Simulation summary

## SnSiGe2O8 (No. 2)
PBE results
cell volume: 119.6 Å³
number of atoms in the cell: 12